According to r²SCAN+rVV10, cinnabar (HgS) (P3121) has a magnetic moment of 0.00 μB per atom.

According to r²SCAN, Pd4 Si2 Sr3 (C2/m) has an interband ε2 (0.5 eV) of 50, an interband ε2 (0.75 eV) of 28, an interband ε2 (1 eV) of 23, an interband ε2 (1.25 eV) of 19, an interband ε2 (1.5 eV) of 18 and an interband ε2 (2 eV) of 8.6.

At the r²SCAN level, Ba3 O1 (R-3) shows a volume of 41.0 Å³ per atom.

According to r²SCAN, Ta1 W7 (P4/mmm) has a resistivity times mean free path along worst axis of 12.8 ×10⁻¹⁶ Ω m².

At the r²SCAN level, Ga substituting for Ge or Si at the NiSi₀.₅Ge₀.₅(010)/Si₀.₅Ge₀.₅(001) interface (1.62×10¹⁴ per cm²) (remark: an idealized interface; this method failed its lab check) shows an energy relative to the main interface site (in place of Ge, in the interior of Si0.5Ge0.5) of 0.88 eV, an energy relative to the main interface site (in place of Si, in the interior of Si0.5Ge0.5) of 0.85 eV, an energy relative to the main interface site (in place of Si, in the seventh atomic layer of Si0.5Ge0.5) of 0.83 eV, an energy relative to the main interface site (in place of Ge, in the third atomic layer of Si0.5Ge0.5) of 0.65 eV, an energy relative to the main interface site (in place of Ge, in the first atomic layer of Si0.5Ge0.5) of 0.30 eV and an energy relative to the main interface site (in place of Si, in the second atomic layer of NiSi0.5Ge0.5) of 0.28 eV.

At the r²SCAN level, Au1 Fe2 Pt1 (Pmmm) shows an elastic constant (C11) of 327 GPa, an elastic constant (C12) of 144 GPa, an elastic constant (C13) of 77.0 GPa, an elastic constant (C22) of 272 GPa, an elastic constant (C23) of 112 GPa and an elastic constant (C33) of 349 GPa.

At the HSE06+D3 level, B1 Se1 (P-3m1) shows a calculated band gap of 2.49 eV.

According to DD-RSH-CAM, the oxygen vacancy in Bi2 O1 S2 (P4/nmm) (remark: further charges may be stable) has a transition level above valence band (+2/+1) of 1.17 eV, a transition level below conduction band (+2/+1) of 0.00 eV, a transition level above valence band (+1/0) of 1.17 eV and a transition level below conduction band (+1/0) of 0.00 eV.

At the r²SCAN+U level, Fe1 Ge1 Ir1 O6 (P-31c) shows a states at the Fermi level per eV per atom of its element (Fe 3d) of 0.014, a states at the Fermi level per eV per atom of its element (Ge 4s) of 0.021, a states at the Fermi level per eV per atom of its element (Ge 4p) of 0.012, a states at the Fermi level per eV per atom of its element (Ir 5d) of 0.78 and a states at the Fermi level per eV per atom of its element (O 2p) of 0.11.

According to r²SCAN, ScPd2Au8 (C2/m) has a states at the Fermi level of 0.39 per eV per atom.

According to r²SCAN+rVV10, a bismuth telluride/germanium monohydride van der Waals heterostructure (remark: unreliable, as it has next to no gap) has a binding energy of 8.46 meV/Å², a spacing of 2.873 Å and an interface dipole of 0.007 eV.

At the r²SCAN level, Al3 Ga1 Ir1 Sr1 (Pmma) shows an electrons per atom (filled shells, Al 3p) of 2.2 and a band centre from the Fermi level (filled shells, Al 3p) of -3.16 eV.

At the r²SCAN level, In3 Ni1 Sc12 (P4/mmm) shows a site moments (Ni) of -0.03 μB.

According to r²SCAN with HSE06 band edges, silicon-site phosphorus in Ba1 Mg1 O8 Si2 Sr2 (P-3m1) (in the growth that favours it most) has a formation energy with Fermi level at valence band top (charge +1) of -3.53 eV and a formation energy with Fermi level at valence band top (charge -1) of 7.34 eV.

At the r²SCAN level, Lu2VN2S2 (I41/acd) (face: (0 0 1)) shows a share of the equilibrium shape on {001} of 66 %.

According to GGA-PBEsol, Ca1 Pd4 Te2 (P4₂/mnm) has a volume of 19.2 Å³ per atom.

At the r²SCAN+rVV10 level, Ir2WTe6 (C2/c) shows an exfoliation energy of 20.9 meV/Å².

According to r²SCAN+U+rVV10, TlV2Cl8 (C2/m) has a volume of 29.2 Å³ per atom.

At the r²SCAN level, Al7 Co2 Fe2 (C2/m) shows a calculated band gap of 0.00 eV.

According to r²SCAN, Ca3 N3 Ta1 (Cmcm) (at 600 K) has a lattice thermal conductivity of 2.8 W/(m K), an isotopically pure lattice thermal conductivity of 2.8 W/(m K), a lattice thermal conductivity in 100 nm grains of 2.2 W/(m K), a lattice thermal diffusivity of 1.2 mm²/s, an isochoric heat capacity of 2.30 MJ/(m³ K) and a heat capacity weighted anharmonic linewidth percent of frequency of 4.7.

At the r²SCAN+U level, CaMo3O(PO4)3 (P21/m) shows a field gradient Vzz (Ca) of 1.40 ×10²¹ V/m², a field gradient's asymmetry (Ca) of 0.86, a quadrupole coupling size (Ca) of 1.38 MHz and a highest NQR line (Ca) of 0.273 MHz.

At the r²SCAN with HSE06 band edges level, interstitial Zn in α-quartz SiO2 (P3221) (remark: further charges may be stable) shows a unpaired electrons (charge +2) of 0.00, a unpaired electrons (charge +1) of 1 and a unpaired electrons (charge 0) of 0.00.

Experiment gives Ca1 O3 Ti1 (perovskite, Pnma) a formation enthalpy of -1658.5 kJ/mol, or -3.4379 eV/atom (298 K). According to r²SCAN, Ca1 O3 Ti1 (P6₃/mmc) has a formation energy of -3.35 eV per atom.

According to GGA-PBEsol, defect chalcopyrite MnGa₂S₄ (+3% biaxial strain in the (001) plane, other dimensions held) has a largest spin moment on one atom of 4.168 μB, an energy relative to the unstrained cell of 9.741 meV/atom and a mean in-plane stress, positive in tension of 2.343 GPa.

At the rev-vdW-DF2 level, a sheet of Sn2S2SeTe (Pm) (2 layers) shows a cleavage energy of 0.31 J/m².

At the r²SCAN level, EuAg4In8 (I4/mmm) shows an elastic constant (C11) of 84.8 GPa, an elastic constant (C12) of 55.0 GPa, an elastic constant (C13) of 43.9 GPa, an elastic constant (C33) of 87.4 GPa, an elastic constant (C44) of 18.2 GPa and an elastic constant (C66) of 20.2 GPa.

At the GGA-PBEsol level, a (1 1 0)-oriented Co5 Mn1 surface (P4/mmm) (6.9 Å film) shows a magnetic moment of 1.90 μB per atom.

At the r²SCAN level, Bi1 Mn2 Se4 (Cmcm) shows a mean Bader basin volume (Bi) of 22.9 Å³, a mean Bader basin volume (Mn) of 12.0 Å³ and a mean Bader basin volume (Se) of 27.8 Å³.

According to MACE-MPA-0 (machine-learned potential), Sr2Ag4Ga2SnSi (C2) has a shear modulus (Hill average) of 11.27 GPa, a Young's modulus (Hill average) of 31.43 GPa, a highest zone-centre vibration of the computed cell of 220.8 cm⁻¹, a Poisson's ratio (Hill average) of 0.394, a longitudinal speed of sound in a polycrystal of 3.161 km/s and a transverse speed of sound in a polycrystal of 1.323 km/s.

According to r²SCAN+rVV10, copper-site gold in Al3 Cu2 Ni1 (P4/mmm) (1 in 8) has a density of states within about 0.4 eV of the Fermi level of 0.219 states/eV per atom.

According to r²SCAN, B20 CoSi (P2₁3) has a mean linear thermal expansion (1000 K) of 10.3 ppm/K and a mean linear thermal expansion (1300 K) of 10.4 ppm/K.

According to r²SCAN+rVV10, As3 La4 Se1 (Pmmm) has a field gradient Vzz (Se) of -1.38 ×10²¹ V/m² and a field gradient's asymmetry (Se) of 0.75.